First-principles data

crystal & symmetry & theory & zz component of the H electric-field-gradient tensor in its principal axis system [×10²¹ V/m²] & ηQ(H) & size of the H NMR quadrupolar coupling CQ [MHz] & highest-frequency H NQR line [MHz] & zz component of the P electric-field-gradient tensor in its principal axis system [×10²¹ V/m²] & ηQ(P) \\
\hline
Na6(PO4)2·H2O & C2/c, #15 & r2SCAN & 2.99 & 0.11 & 0.206 & 0.160 & -0.63 & 0.57 \\